Calculated properties

Formula; Space group; System; Method; Remark; Result
KAg2As2; I4/mmm, tetragonal; -; r²SCAN; -; volume 22.4 Å³/atom
AlSbO3; R-3, rhombohedral; -; r2SCAN+rVV10; -; "exfoliation energy 15.3 meV/Å²; exfoliation energy 31 meV/atom; layer ionisation energy 5.65 eV"
diindium pentatelluride (In2Te5); I4/m, tetragonal; p-type carriers; HSE06 + spin-orbit coupling; -; "Seebeck coefficient at 300 K (doping 1e+18 per cm³) 596 μV/K; Seebeck coefficient at 300 K (doping 1e+19 per cm³) 399 μV/K; Seebeck coefficient at 300 K (doping 1e+20 per cm³) 211 μV/K; Seebeck coefficient at 300 K (doping 1e+21 per cm³) 57 μV/K"
NiRuF6; R-3, rhombohedral; (01-12) surface plane, top layer a half layer of F, then 2 F, NiRu, 2 F, 2 F and 2 F; r2SCAN+U; -; "moment within spheres of topmost atoms (Ni) 1.72 μB; moment within spheres of topmost atoms (Ru) 1.07 μB"
Ca2MgAsN; P4/mmm; -; r²SCAN; -; "reflectance (450 nm) 32 %; reflectance (550 nm) 28 %; reflectance (633 nm) 27 %; reflectance (650 nm) 27 %"
In3Se; R-3m, rhombohedral; -; r2SCAN+rVV10; -; "nearest neighbours (In–Se) 2.90 Å; nearest neighbours (In–In) 3.08 Å"
Sc2Mn3Si; P63/mmc, hexagonal; -; r²SCAN; -; "interband ε2 (3 eV) 12; interband ε2 (5 eV) 8.0"
Mg4In7Sn; P-1, triclinic; -; r²SCAN; -; "elastic constant (C24) -1.0 GPa; elastic constant (C25) 0.7 GPa; elastic constant (C26) -0.3 GPa; elastic constant (C34) 0.0 GPa; elastic constant (C35) -0.1 GPa; elastic constant (C36) 0.1 GPa"
c-diindium trioxide; -; C-for-O substitution paired with a Zr-for-In substitution; HSE06; C_O–Zr_In(+2) has rearranged away from the named sites; binding energy (positive if they attract) (C_O(+2) + Zr_In(+1) + e⁻ → C_O–Zr_In(+2)) -0.48 eV
TlPdTc2O8; P-1; -; r²SCAN; -; "electron mass (along b) 0.58 m_e; electron mass (at 16° from the normal to the ab plane) 4.5 m_e; electron mass (at 23° from a) 45 m_e"
NpAsS; P21/m, monoclinic; -; r²SCAN; -; "mean Bader charge (Np) 1.76 e; mean Bader charge (As) -0.52 e; mean Bader charge (S) -1.25 e"
ZrTi2O6; Cm, monoclinic; -; r²SCAN; -; "strongest infrared line 456 cm-1; strongest infrared line's intensity 2390 km/mol; total infrared intensity 15753 km/mol; highest polar longitudinal frequency 878 cm-1"